DFT-r2SCAN gives ordered W0.5Mo0.5Cr in Fm-3m a g(EF) of 0.48 per eV per atom.
DFT-r2SCAN gives Sc4RuIr2Sn in R-3m a g(EF) of 0.30 per eV per atom.
DFT-r2SCAN predicts that LaNi2Sn2 in P4/nmm has a g(EF) of 0.63 per eV per atom.
DFT-r2SCAN gives BaTiRhP2 in I-4m2 a g(EF) of 0.40 per eV per atom.
DFT-r2SCAN gives Mg2Cu2In in C2/m a g(EF) of 0.27 per eV per atom.
DFT-r2SCAN predicts that ScZnGaGe in Pmmm has a g(EF) of 0.40 per eV per atom.
DFT-r2SCAN gives V2Ag3Sb4 in P6_3/mmc a g(EF) of 0.37 per eV per atom.
DFT-r2SCAN predicts that MoFeRh6 in P4/mmm has a g(EF) of 0.65 per eV per atom.